Task: estimate the r2SCAN meta-GGA result for Sr2YPd4Ga3 in No. 115.
Answer: occupation n_4d per Y atom 2.0, Y 4d-band center vs. EF (occupied states) -2.32 eV, occupation n_4d per Pd atom 9.4, Pd 4d-band center vs. EF (occupied states) -3.33 eV, occupation n_4s per Ga atom 1.3 and Ga 4s-band center vs. EF (occupied states) -6.44 eV

Task: estimate the r2SCAN meta-GGA result for TiTa5Pt2 in No. 115 (remark: metallic, and in good metals electrons carry most of the heat).
Answer: Wiedemann–Franz electronic thermal conductivity at 300 K 6.3 W m-1 K-1, bulk/shear modulus ratio 2.02, longitudinal acoustic velocity 4.84 km s⁻¹, transverse wave speed cT 2.64 km s⁻¹, mean acoustic wave velocity 2.94 km s⁻¹, T_Debye 341 K and minimum lattice contribution to the thermal conductivity 0.85 W m-1 K-1

Q: What does r2SCAN meta-GGA give for MnPt3 in No. 139?
A: The N(EF) including spin-orbit coupling is 0.65 per eV per atom and the cohesive energy with SOC is 5.14 eV per atom.

Task: estimate the r2SCAN meta-GGA result for CuHgF4 in I4/mcm.
Answer: weighted surface energy γ̄ (Wulff shape) 0.47 J/m², surface area fraction of the dominant form on the equilibrium crystal shape 45 %, ECS flatness 1, elongation of the Wulff shape 1.24, sphericity of the Wulff shape 0.92 and 5 nm particle formation energy -1.680 eV per atom

Task: estimate the r2SCAN meta-GGA result for GdMg2 in Fd-3m.
Answer: relative change in magnetic moment per unit volumetric strain, (dM/M)/(dV/V) 0.06 and bulk modulus −V(∂P/∂V) 42.2 GPa

Q: What does r2SCAN+rVV10 give for SnGeS2 in No. 26?
A: The tin phonon band centre is 92 cm-1, the germanium phonon band centre is 133 cm-1 and the sulfur phonon band centre is 214 cm-1.

Task: estimate the r2SCAN+rVV10 result for the 2D heterostructure Sb2Te2Se/InSe.
Answer: binding energy between the layers 13.28 meV/Å², d_int 3.563 Å and potential step due to the interface dipole -0.061 eV

Task: estimate the r2SCAN+rVV10 result for tetragonal Zr3GeO8 (001) deposited on cubic MgS (100).
Answer: work of separation per unit area 1.76 J/m², shortest interatomic distance across the interface 1.97 Å and interface dipole potential step ΔV 0.754 eV

Q: What does r2SCAN+rVV10 give for the AuAg (11-20) surface in No. 187 (4.3 Å film)?
A: The density of states N(E) averaged over approximately EF ± 0.2 eV is 0.244 states/eV per atom.

Task: estimate the r2SCAN+rVV10 result for SiSeS in No. 65.
Answer: rms atomic displacement of silicon per Cartesian direction at 0 K 0.052 Å, rms atomic displacement of selenium per Cartesian direction at 0 K 0.049 Å and rms atomic displacement of sulfur per Cartesian direction at 0 K 0.058 Å

Task: estimate the r2SCAN meta-GGA result for Ti2FeRu in Fm-3m.
Answer: stiffness coefficient c11 428 GPa, stiffness coefficient c12 111 GPa and stiffness coefficient c44 90.6 GPa

Q: What does r2SCAN meta-GGA give for YRhAs in No. 189?
A: The avg. Bader vol. (Y) is 14.4 Å^3, the avg. Bader vol. (Rh) is 19.7 Å^3 and the avg. Bader vol. (As) is 20.9 Å^3.